Computed values

monoclinic InGa4AsSb4 (Cm), neutral V_Ga (next to 1 As and 3 Sb), 30-atom cell by r2SCAN => mean radial shift ⟨Δr⟩ of the defect's first neighbours (negative if inward) -0.287 Å, largest displacement of a host atom 0.314 Å
Ti2Mn3Si (P63/mmc), neutral Si vacancy, 36-atom cell by r2SCAN => mean radial shift ⟨Δr⟩ of the defect's first neighbours (negative if inward) -0.083 Å, largest displacement of a host atom 0.092 Å
tetragonal Hg6S2Se3Te (P-4m2), neutral V_Hg (site 2 of 3), 24-atom cell by r2SCAN => mean radial shift ⟨Δr⟩ of the defect's first neighbours (negative if inward) -0.422 Å, largest displacement of a host atom 1.229 Å
rhombohedral Cd5Zn3S6Te2 (R3m), neutral V_Te (site 1 of 2), 48-atom cell by r2SCAN => mean radial shift ⟨Δr⟩ of the defect's first neighbours (negative if inward) -0.399 Å, largest displacement of a host atom 0.710 Å
tetragonal KIn2ClBr2 (I4/mmm), neutral V_K, 30-atom cell by r2SCAN => mean radial shift ⟨Δr⟩ of the defect's first neighbours (negative if inward) 0.197 Å, largest displacement of a host atom 0.248 Å
trigonal K2NaAg3C6N6 (P-31m), neutral Na_Ag, 36-atom cell by r2SCAN => mean radial shift ⟨Δr⟩ of the defect's first neighbours (negative if inward) 0.091 Å, largest displacement of a host atom 0.884 Å
Ba3CaFe2O9 (P-3m1), neutral Fe vacancy, 30-atom cell by r2SCAN => mean radial shift ⟨Δr⟩ of the defect's first neighbours (negative if inward) 0.101 Å, largest displacement of a host atom 0.239 Å
orthorhombic Ca6Au5Cu (Cmmm), neutral V_Au (site 3 of 3), 36-atom cell by r2SCAN => mean radial shift ⟨Δr⟩ of the defect's first neighbours (negative if inward) 0.024 Å, largest displacement of a host atom 0.035 Å